Computed values

We ran phonons alone in r2SCAN, at 300 K on Mg$_{3}$AlB$_{6}$O [R3m, no. 160] (spin-orbit: if heavy) and found that its ρ$_{ph}$(300 K) is 9.71 μΩ-cm and its electron mean free path λ at room temperature (r2SCAN, with any SOC correction) is 27.1 nm.
When MnCu3 [P4/mmm] is calculated with phonons alone in PBEsol, with the spins held in order, at 300 K, the ρ$_{ph}$(300 K) is 24.15 μΩ-cm and the phonon-limited electron mean free path at room temperature is 10.9 nm.
When ScCu$_{2}$Si$_{2}$ (scandium copper silicide) [I4/mmm, no. 139] (spin-orbit: if heavy) is calculated with phonons alone in r2SCAN, at 300 K, the ρ$_{ph}$(300 K) is 9.79 μΩ-cm and the electron mean free path λ at room temperature (r2SCAN, with any SOC correction) is 19.6 nm.
We ran phonons alone in PBEsol, with the spins held in order, at 300 K on MgMnPd$_{6}$ intermetallic [I4mm, no. 107] and found that its ρ$_{ph}$(300 K) is 18.67 μΩ-cm.